trigonal TlInCr2O8 (space group P-3m1) was studied in r²SCAN, where its formation energy relative to the convex hull equals 12 meV atom⁻¹, its atomization energy per atom equals 4.59 eV atom⁻¹, its density ρ equals 4.50 g/cc and its formation enthalpy with spin-orbit coupling equals -1.721 eV atom⁻¹.
Within optB86b-vdW, Ni3In (space group Pm-3m) (+1.5% shear strain between [001] and [110]) is found to have a net spin moment of 0.2 μ_B/atom.
monoclinic Tl2Ag(CO3)2 (space group C2/m) was studied in r2SCAN shifted to the HSE06 gap, where its refractive index n (λ → ∞) equals 2.66, its clamped-ion dielectric permittivity ε(∞) equals 7.08, its optical anisotropy Δn in the long-wavelength limit equals 1.827, its birefringence at 589 nm equals 1.041, its direct absorption onset at α = 1 μm⁻¹ equals 1.77 eV and its calculated optical absorption onset relative to E_g equals 0.05 eV.
Boron substituting for germanium in α-GeTe (space group R3m) (in the growth environment that most promotes this defect) was studied in r2SCAN+rVV10 with HSE06 band edges, where its formation energy at the VBM for charge state +1 equals 1.90 eV, its formation energy at the VBM for charge state 0 equals 2.22 eV and its formation energy at the VBM for charge state -1 equals 2.86 eV.
tetragonal Ba2MnAu3Sb4 (space group P-4m2) was studied in HSE, where its calculated band gap E_g equals 0.0 eV.
Within HSE, the Nb 3d5/2 core level of Li3NbO4 (space group I-43m) is found to have a binding energy E_B (E_VBM = 0) of 202.68 eV.
Within r²SCAN, triclinic ZnGe12Si16P3 (space group P1) is found to have a Si 3p orbital occupancy per atom of 2.7, a centre of gravity of the occupied Si 3p states with respect to the Fermi energy of -4.69 eV, a P 3p orbital occupancy per atom of 3.6 and a centre of gravity of the occupied P 3p states with respect to the Fermi energy of -5.11 eV.
cubic MgInF3 (space group Pm-3m) was studied in an estimate of the branch point (r2SCAN+rVV10), where its E_CNL − E_V equals 1.09 eV.
trigonal SrNbAsO6 (space group P312) was studied in r²SCAN, where its electron effective mass in the ab plane equals 0.59 m_0 and its electron mass parallel to the c-axis equals 2.5 m_0.
orthorhombic P3N3Br3F3 (space group Cmc21) was studied in r2SCAN+rVV10, where its net spin moment equals 0.0 μ_B/atom.
Within GGA-PBEsol, cubic CsRbKBi (space group F-43m) is found to have a lowest optical phonon frequency at Γ (imaginary shown as negative) of 39.17 cm^-1.
GeBi2Te4 on In2Se3-down was studied in HSE06 with r2SCAN's spin-orbit shift, where its calculated band gap E_g of the bottom layer equals 1.50 eV.
triclinic C7H6N6O6 (space group P-1) was studied in r2SCAN+rVV10, where its elastic tensor component C44 equals 10.5 GPa, its elastic tensor component C55 equals 14.0 GPa, its elastic tensor component C66 equals 7.2 GPa, its elastic tensor component C14 equals 2.2 GPa, its elastic tensor component C15 equals 13.7 GPa and its elastic tensor component C16 equals 5.1 GPa.
Within GGA-PBEsol, orthorhombic Zn3Se2Te (space group C222) is found to have a formation energy from the elements of -0.4 eV atom⁻¹.
Within HSE06 + SOC, holes in tetragonal Sr2Cu2ZnO2Se2 (space group I4/mmm) is found to have a maximum PF/τ at 300 K with a Seebeck coefficient of at least 100 μV/K in magnitude of 7.8 ×10¹⁰ W/(m K² s).
Within r²SCAN, zinc substituting for indium in TlSe-type In0.5Ga0.5Te (space group I4/mcm) (12.5% Zn-doped) (remark: doubtful: the cell's symmetry or starting geometry may have kept it from a lower structure) is found to have a cell parameter a of 8.440 Å, a c-axis lattice parameter of 6.802 Å, a mean distance between the dopant and its 10 nearest neighbours of 3.447 Å and an atomic volume change ΔΩ/Ω_0 of -2.086 %.